First-principles data

[MS2] Y3Cu (space group P4/mmm): electronic DOS in a window of about ±0.2 eV centered on the Fermi energy = 1.422 states/eV per atom, avg. Fermi velocity v_F = 2.331 10⁵ m/s
[GGA-PBEsol] As3Ga2In2N (space group R3m): lowest Γ-point phonon frequency excluding acoustic modes (imaginary reported as negative) = 35.98 cm⁻¹
[PBEsol+DMFT at 600 K with a fixed double counting, paramagnetic] C9CrTa17 (space group P3m1), double counting: fixed, bands: pbesol, kelvin: 600: paramagnetic DMFT band gap = 0.0 eV, DMFT mass enhancement = 1.21, DMFT Sommerfeld coefficient C_el/T per formula unit = 26.3 mJ/(mol K²), long-time local moment from DMFT = 0.78 μB, instantaneous on-site magnetic moment m_inst (DMFT) = 2.19 μB
[r²SCAN] Se5Th2 (space group Pbcn): average Bader charge of Th = 2.24 e, average Bader charge of Se = -0.90 e
[r²SCAN] Ag9Pd2Pt (space group P4/mmm): plasma frequency ω_p = 6.80 eV, RMS Fermi velocity = 9.77 ×10⁵ m/s, ρ·λ = 11.2 ×10⁻¹⁶ Ω m², lowest free-carrier plasma energy = 6.75 eV, highest plasma frequency ω_p in any direction = 6.90 eV, ρ × λ (best axis) = 10.8 ×10⁻¹⁶ Ω m²
[HSE06+D3] H3In2O6Tl (space group Pmn21): V/N = 10.2 Å³ per atom
[r2SCAN+SOC] Al2Ba3P4 (space group Pnma), electrons as charge carriers: S at carrier concentration 1e+18 cm⁻³ and T = 300 K = -534 uV/K, S at carrier concentration 1e+19 cm⁻³ and T = 300 K = -342 uV/K, S at carrier concentration 1e+20 cm⁻³ and T = 300 K = -183 uV/K, S at carrier concentration 1e+21 cm⁻³ and T = 300 K = -58 uV/K
[r2SCAN with HSE06's shift] amorphous Sb55S17Te17Se11 (remark: a learned potential made the glass; this method failed a lab check: Tauc gap, between like materials): calculated band gap energy by the Tauc method = 0.597 eV
[r²SCAN] La2MgNiO6 (space group R-3): total magnetic moment per atom = 0.00 μB/atom
[r2SCAN with HSE06 band edges] SrSi on Si(001), with segregated W (remark: this method failed its lab check): n-type Schottky barrier height = 0.47 eV, p-type Schottky barrier height = 0.65 eV
[PET-OMat-S (machine-learned potential)] Br6MnTl2 (space group Fm-3m): V/N = 31.7 Å³ per atom
[r2SCAN+rVV10] amorphous Hf0.7Al0.3O1.084N0.51 (remark: a learned potential made the glass; this method failed its lab check; its conductivities tend to be low): harmonic Allen-Feldman heat conductivity at 300 K = 0.808 W m-1 K-1, thermal diffusivity D at T = 300 K = 0.325 mm²/s
[MACE-MPA-0 (machine-learned potential)] CCr2Rh2 (space group R-3m), (10-11) surface, 7.0 Å film: specific surface energy = 2.13 J m-2
[DD-RSH-CAM] pyrite-type GeN2, N-site vacancy: (-1/-3) level relative to the valence band maximum = 3.07 eV, (-1/-3) level's depth below the conduction band minimum = 1.03 eV
[r²SCAN] Pd5ZnZr (space group P4/mmm): Zr 4d projected DOS at the Fermi level (states/eV per Zr atom) = 0.69, Pd 4d projected DOS at the Fermi level (states/eV per Pd atom) = 0.15, Zn 3d projected DOS at the Fermi level (states/eV per Zn atom) = 0.008
[r²SCAN] Cu6Mg2P5 (space group I4/mmm): average Bader charge of Mg = 1.68 e, average Bader charge of Cu = 0.21 e, average Bader charge of P = -0.92 e